Calculated properties

r²SCAN shifted to the HSE06 gap predicts that Ba5Nb4O15 (space group P-3m1) has a direct absorption edge (α = 1 μm⁻¹) of 4.56 eV, a theoretical offset of the absorption onset above the band gap of 0.41 eV, a direct absorption edge (α = 10 μm⁻¹) of 4.78 eV, a direct absorption coefficient at 589 nm of 0.00 per μm and an ideal solar cell efficiency for a 0.5 μm thick absorber with direct absorption only of 0.0 %.
r²SCAN+rVV10 shifted to the HSE06 gap predicts that Ag2AsCl5 (space group P1) has a direct absorption edge (α = 1 μm⁻¹) of 3.63 eV, a theoretical offset of the absorption onset above the band gap of 0.61 eV, a direct absorption edge (α = 10 μm⁻¹) of 4.04 eV, a direct absorption coefficient at 589 nm of 0.00 per μm and an ideal solar cell efficiency for a 0.5 μm thick absorber with direct absorption only of 1.3 %.
r²SCAN+U shifted to the HSE06 gap gives MnBPO4(OH)2 (space group P3121) a direct absorption edge (α = 1 μm⁻¹) of 6.55 eV, a theoretical offset of the absorption onset above the band gap of 0.69 eV, a direct absorption edge (α = 10 μm⁻¹) of 8.24 eV, a direct absorption coefficient at 589 nm of 0.00 per μm and an ideal solar cell efficiency for a 0.5 μm thick absorber with direct absorption only of 0.0 %.
r²SCAN+rVV10 shifted to the HSE06 gap predicts that CBrF3 (space group P21/c) has a direct absorption edge (α = 1 μm⁻¹) of 6.57 eV, a theoretical offset of the absorption onset above the band gap of 0.10 eV, a direct absorption edge (α = 10 μm⁻¹) of 6.80 eV, a direct absorption coefficient at 589 nm of 0.00 per μm and an ideal solar cell efficiency for a 0.5 μm thick absorber with direct absorption only of 0.0 %.
r²SCAN+rVV10 shifted to the HSE06 gap predicts that RbNaNp2Br8 (space group P-1) has a direct absorption edge (α = 1 μm⁻¹) of 3.33 eV, a theoretical offset of the absorption onset above the band gap of 0.11 eV, a direct absorption coefficient at 589 nm of 0.00 per μm and an ideal solar cell efficiency for a 0.5 μm thick absorber with direct absorption only of 1.9 %.
r²SCAN shifted to the HSE06 gap with spin–orbit coupling gives LiBiZnF6 (space group P-31c) a direct absorption edge (α = 1 μm⁻¹) of 5.22 eV, a theoretical offset of the absorption onset above the band gap of 0.06 eV, a direct absorption edge (α = 10 μm⁻¹) of 5.43 eV, a direct absorption coefficient at 589 nm of 0.00 per μm and an ideal solar cell efficiency for a 0.5 μm thick absorber with direct absorption only of 0.0 %.
r²SCAN shifted to the HSE06 gap predicts that Rb2CuZnF6 (space group I4/mmm) has a direct absorption edge (α = 1 μm⁻¹) of 4.66 eV, a theoretical offset of the absorption onset above the band gap of 0.03 eV, a direct absorption edge (α = 10 μm⁻¹) of 5.72 eV, a direct absorption coefficient at 589 nm of 0.00 per μm and an ideal solar cell efficiency for a 0.5 μm thick absorber with direct absorption only of 0.0 %.
r²SCAN shifted to the HSE06 gap gives GdY3O6 (space group C2) a direct absorption edge (α = 1 μm⁻¹) of 5.60 eV, a theoretical offset of the absorption onset above the band gap of 0.13 eV, a direct absorption edge (α = 10 μm⁻¹) of 6.33 eV, a direct absorption coefficient at 589 nm of 0.00 per μm and an ideal solar cell efficiency for a 0.5 μm thick absorber with direct absorption only of 0.0 %.
r²SCAN+U shifted to the HSE06 gap predicts that Na3FeRh2O6 (space group C2/m) has a direct absorption edge (α = 1 μm⁻¹) of 3.01 eV, a theoretical offset of the absorption onset above the band gap of 0.09 eV, a direct absorption edge (α = 10 μm⁻¹) of 3.02 eV, a direct absorption coefficient at 589 nm of 0.00 per μm and an ideal solar cell efficiency for a 0.5 μm thick absorber with direct absorption only of 4.4 %.
r²SCAN shifted to the HSE06 gap predicts that AgZrO(PO4) (space group C2/c) has a direct absorption edge (α = 1 μm⁻¹) of 5.11 eV, a theoretical offset of the absorption onset above the band gap of 0.40 eV, a direct absorption edge (α = 10 μm⁻¹) of 5.41 eV, a direct absorption coefficient at 589 nm of 0.00 per μm and an ideal solar cell efficiency for a 0.5 μm thick absorber with direct absorption only of 0.0 %.
r²SCAN+rVV10 shifted to the HSE06 gap predicts that (C6H18N2)Cl2 (space group P-1) has a direct absorption edge (α = 1 μm⁻¹) of 7.07 eV, a theoretical offset of the absorption onset above the band gap of 0.11 eV, a direct absorption edge (α = 10 μm⁻¹) of 7.38 eV, a direct absorption coefficient at 589 nm of 0.00 per μm and an ideal solar cell efficiency for a 0.5 μm thick absorber with direct absorption only of 0.0 %.
r²SCAN+rVV10 shifted to the HSE06 gap predicts that NaTlB2Cl8 (space group R-3) has a direct absorption edge (α = 1 μm⁻¹) of 6.66 eV, a theoretical offset of the absorption onset above the band gap of 0.09 eV, a direct absorption edge (α = 10 μm⁻¹) of 6.67 eV, a direct absorption coefficient at 589 nm of 0.00 per μm and an ideal solar cell efficiency for a 0.5 μm thick absorber with direct absorption only of 0.0 %.
r²SCAN shifted to the HSE06 gap gives Cs3SrHg2F9 (space group P-3m1) a direct absorption edge (α = 1 μm⁻¹) of 4.21 eV, a theoretical offset of the absorption onset above the band gap of 0.21 eV, a direct absorption edge (α = 10 μm⁻¹) of 5.92 eV, a direct absorption coefficient at 589 nm of 0.00 per μm and an ideal solar cell efficiency for a 0.5 μm thick absorber with direct absorption only of 0.0 %.
r²SCAN+U shifted to the HSE06 gap predicts that BaAg2MnV2O8 (space group P-3) has a direct absorption edge (α = 1 μm⁻¹) of 3.58 eV, a theoretical offset of the absorption onset above the band gap of 0.11 eV, a direct absorption edge (α = 10 μm⁻¹) of 3.71 eV, a direct absorption coefficient at 589 nm of 0.00 per μm and an ideal solar cell efficiency for a 0.5 μm thick absorber with direct absorption only of 0.9 %.
r²SCAN shifted to the HSE06 gap gives Bi2Ge3O9 (space group P63/m) a direct absorption edge (α = 1 μm⁻¹) of 5.18 eV, a theoretical offset of the absorption onset above the band gap of 0.65 eV, a direct absorption edge (α = 10 μm⁻¹) of 5.67 eV, a direct absorption coefficient at 589 nm of 0.00 per μm and an ideal solar cell efficiency for a 0.5 μm thick absorber with direct absorption only of 0.0 %.
r²SCAN shifted to the HSE06 gap gives KTbCr2O8 (space group P212121) (remark: 4f levels left out) a direct absorption edge (α = 1 μm⁻¹) of 4.16 eV, a theoretical offset of the absorption onset above the band gap of 0.03 eV, a direct absorption edge (α = 10 μm⁻¹) of 4.24 eV, a direct absorption coefficient at 589 nm of 0.00 per μm and an ideal solar cell efficiency for a 0.5 μm thick absorber with direct absorption only of 0.0 %.
r²SCAN shifted to the HSE06 gap with spin–orbit coupling gives CsBiSnCl6 (space group P312) a direct absorption edge (α = 1 μm⁻¹) of 3.76 eV, a theoretical offset of the absorption onset above the band gap of 0.83 eV, a direct absorption edge (α = 10 μm⁻¹) of 3.86 eV, a direct absorption coefficient at 589 nm of 0.00 per μm and an ideal solar cell efficiency for a 0.5 μm thick absorber with direct absorption only of 1.6 %.
r²SCAN shifted to the HSE06 gap predicts that CuGa(SO4)2 (space group C2/m) has a direct absorption edge (α = 1 μm⁻¹) of 4.33 eV, a theoretical offset of the absorption onset above the band gap of 0.58 eV, a direct absorption edge (α = 10 μm⁻¹) of 7.32 eV, a direct absorption coefficient at 589 nm of 0.00 per μm and an ideal solar cell efficiency for a 0.5 μm thick absorber with direct absorption only of 0.0 %.
r²SCAN+rVV10 shifted to the HSE06 gap predicts that NaGaSeS (space group Cc) has a direct absorption edge (α = 1 μm⁻¹) of 3.40 eV, a theoretical offset of the absorption onset above the band gap of 0.12 eV, a direct absorption edge (α = 10 μm⁻¹) of 4.29 eV, a direct absorption coefficient at 589 nm of 0.00 per μm and an ideal solar cell efficiency for a 0.5 μm thick absorber with direct absorption only of 1.7 %.
r²SCAN shifted to the HSE06 gap gives BaBe2H6 (space group C2/c) a direct absorption edge (α = 1 μm⁻¹) of 4.05 eV, a theoretical offset of the absorption onset above the band gap of 0.47 eV, a direct absorption edge (α = 10 μm⁻¹) of 5.47 eV, a direct absorption coefficient at 589 nm of 0.00 per μm and an ideal solar cell efficiency for a 0.5 μm thick absorber with direct absorption only of 0.1 %.
r²SCAN+rVV10 shifted to the HSE06 gap gives C6H14N8O4S2 (space group C2/c) a direct absorption edge (α = 1 μm⁻¹) of 4.63 eV, a theoretical offset of the absorption onset above the band gap of 0.05 eV, a direct absorption edge (α = 10 μm⁻¹) of 4.78 eV, a direct absorption coefficient at 589 nm of 0.00 per μm and an ideal solar cell efficiency for a 0.5 μm thick absorber with direct absorption only of 0.0 %.
r²SCAN+rVV10 shifted to the HSE06 gap gives Cs2NpCl4F2 (space group C2/m) a direct absorption edge (α = 1 μm⁻¹) of 4.03 eV, a theoretical offset of the absorption onset above the band gap of 0.09 eV, a direct absorption edge (α = 10 μm⁻¹) of 6.41 eV, a direct absorption coefficient at 589 nm of 0.00 per μm and an ideal solar cell efficiency for a 0.5 μm thick absorber with direct absorption only of 0.0 %.
r²SCAN shifted to the HSE06 gap predicts that Rb2NbO3F (space group I4mm) has a direct absorption edge (α = 1 μm⁻¹) of 3.88 eV, a theoretical offset of the absorption onset above the band gap of 0.90 eV, a direct absorption edge (α = 10 μm⁻¹) of 4.70 eV, a direct absorption coefficient at 589 nm of 0.00 per μm and an ideal solar cell efficiency for a 0.5 μm thick absorber with direct absorption only of 0.1 %.
r²SCAN shifted to the HSE06 gap predicts that HgMnGa4S8 (space group P-4) has a direct absorption edge (α = 1 μm⁻¹) of 3.08 eV, a theoretical offset of the absorption onset above the band gap of 0.14 eV, a direct absorption edge (α = 10 μm⁻¹) of 3.75 eV, a direct absorption coefficient at 589 nm of 0.00 per μm and an ideal solar cell efficiency for a 0.5 μm thick absorber with direct absorption only of 3.9 %.